Calculated properties

Cu1 F2 I1 Tl1 (space group P2_1/m)
functional: DFT (r2SCAN)
electron band mass: 1.20 m_0

TaWRh4Ni2 (space group Amm2), 1 + 1 superlattice
functional: DFT (r2SCAN)
E_form: -0.36 eV per atom

BaPd2Sb2 (space group P4/nmm), (101) surface, ending in half a plane of Ba over PdSb
functional: DFT (r2SCAN)
specific surface energy: 0.72 J/m²

Ir1 Sr1 Zn2 (space group R3m)
functional: DFT (r2SCAN)
E_form: -0.34 eV per atom

Al3Ni2 (space group Immm), +1% biaxial strain in the (100) plane
functional: PET-MAD-S 1.6 (machine-learned potential)
strain energy E_s: 2.032 meV atom⁻¹
half-trace of the in-plane stress tensor (compression negative): 2.378 GPa

Al2 Ga4 S5 Se1 (space group Cm)
functional: rev-vdW-DF2
harmonic average of the effective mass of holes over crystal directions: 0.415 m_0

F12 S2 Si1 (space group R-3m)
functional: HSE06+D3
calculated minimum vertical gap between the valence and conduction bands: 7.17 eV
ρ_calc: 2.26 g/cc
E_compound − E_competing phases: 55 meV atom⁻¹

Al2 Ir1 Pt1 Sn2 Y3 (space group Amm2), 193Ir Mössbauer parameters
functional: DFT (r2SCAN)
iridium isomer shift referenced to metallic iridium: 1.02 mm/s